Calculations on tetragonal CuCa₂GaTe₄ in No. 121 with DFT (PBEsol) yield a volume of the unit cell of 544.5 Å³ and a number of atoms in the cell of 16.
With DFT (PBEsol), we obtain for tetragonal NpNi₂Si₂ in No. 139 (remark: not the ground state) a cell volume (Z = 2) of 144.2 Å³ and a volume per atom of 14.42 Å³.
Calculations on tetragonal TaFeGe in No. 129 with DFT (r2SCAN) yield a unit-cell volume of 88.20 Å³ and a number of atoms in the cell of 6.
Calculations on orthorhombic Zr₂RuRh in No. 38 with PET-OMAD-S (machine-learned potential) yield a cell volume (16 atoms) of 277.4 Å³.
With DFT (r2SCAN), we obtain for orthorhombic Sr₃Au₂O₄ in No. 58 a cell volume V of 652.7 Å³ and a number of formula units Z of 4.
With WC, we obtain for CsCl-type PdLi in No. 221 a volume of the conventional unit cell (2 atoms) of 25.55 Å³.
With DFT (r2SCAN), we obtain for hexagonal YSe (yttrium monoselenide) in No. 187 a unit cell volume (Z = 1) of 49.20 Å³.
With PBE+D3, we obtain for rhombohedral BaSrF₂I₂ in No. 166 a conventional cell volume (hexagonal axes, 18 atoms) of 590.1 Å³ and a volume per atom of 32.79 Å³.
Calculations on tetragonal Sc₂Al in No. 140 with DFT (r2SCAN) yield a volume of the unit cell (Z = 4) of 272.3 Å³.
With DFT (LDA), we obtain for hexagonal SnS₂ (tin disulfide) in No. 194 (remark: doubtful: it relaxed to a cell whose proportions differ from the given one's by over 8%) a volume of the conventional unit cell of 125.6 Å³, a number of formula units Z of 2 and a volume per atom of 20.94 Å³.
With hybrid DFT (HSE06), we obtain for orthorhombic Al₂Mo₃O₁₂ (aluminum molybdate) in No. 60 a volume of the conventional unit cell of 1045 Å³ and a number of atoms in the cell of 68.
Calculations on YCuSnSe3 in R3m with DFT (r2SCAN) yield a unit-cell volume (hexagonal axes, 18 atoms) of 449.3 Å³.
With optB86b-vdW, we obtain for monoclinic BiAsTe₃ in No. 11 a cell volume V of 327.4 Å³ and a number of formula units Z of 2.
With DFT (PBEsol), we obtain for trigonal GaAl₂AsN₂ in No. 156 a cell volume of 169.1 Å³ and a number of formula units Z of 2.
With DFT (r2SCAN), we obtain for WMo in P4/nmm a unit cell volume (8 atoms) of 126.2 Å³.
Calculations on cubic Mg₂HfPt in No. 216 with DFT (r2SCAN) yield a unit cell volume (16 atoms) of 283.4 Å³.
With DFT (PBE), we obtain for orthorhombic La₃CoNi₂ in No. 62 a unit cell volume (Z = 4) of 539.8 Å³ and a volume per atom of 22.49 Å³.
Calculations on tetragonal LaY₃Fe₄C₄ in No. 107 with MACE-MPA-0 (machine-learned potential) yield a unit cell volume of 353.9 Å³ and a number of formula units Z of 2.
With DFT (LDA), we obtain for monoclinic As (arsenic) in No. 12 a volume of the conventional unit cell of 82.09 Å³ and a number of atoms in the cell of 4.
Calculations on rhombohedral Pb₃V₄O₁₃ in No. 160 with PBE+U yield a cell volume V (hexagonal axes) of 806.4 Å³ and a number of formula units Z of 3.
Calculations on Mn2Rh3Sb in P-3m1 with DFT (r2SCAN) yield a unit cell volume (6 atoms) of 89.88 Å³.
Calculations on monoclinic CuCdGaS₃ in No. 8 with DFT (r2SCAN) yield a cell volume of 247.9 Å³ and a number of formula units Z of 2.
With DFT (r2SCAN), we obtain for Mn2Si3O8 in P-4 a unit cell volume of 886.6 Å³ and a number of formula units Z of 5.
Calculations on rhombohedral AgAlS₂ (silver aluminium sulfide) in No. 166 with AM05 yield a conventional cell volume (hexagonal axes) of 232.8 Å³ and a number of formula units Z of 3.
With MS1, we obtain for monoclinic Si₂BGe in No. 12 (remark: doubtful: a label or description may not fit the structure that was computed) a unit cell volume of 142.0 Å³ and a number of atoms in the cell of 8.
Calculations on cubic La₂MnAl in No. 225 with DFT (r2SCAN) yield a volume of the unit cell (Z = 4) of 448.6 Å³ and a volume per atom of 28.04 Å³.
Calculations on rhombohedral Ti₃Ru₄Cu in No. 166 with DFT (r2SCAN) yield a volume of the unit cell (hexagonal axes) of 334.2 Å³, a number of atoms in the cell of 24 and a volume per atom of 13.93 Å³.
With hybrid DFT (HSE06), we obtain for rhombohedral CdZn₆Se₇ in No. 160 a unit cell volume (hexagonal axes, 42 atoms) of 1006 Å³.
With DFT (PBE), we obtain for trigonal GeCSi₂O₈ in No. 143 a conventional cell volume (12 atoms) of 168.9 Å³.
With r2SCAN+rVV10, we obtain for InZr3Te6 in P21/m a volume of the unit cell (20 atoms) of 607.0 Å³.
With DFT (r2SCAN), we obtain for tetragonal TaMn₂ in No. 139 a conventional cell volume (Z = 2) of 78.44 Å³.
Calculations on Ag2Al in Fm-3m with DFT (r2SCAN) yield a cell volume V of 227.2 Å³ and a number of formula units Z of 4.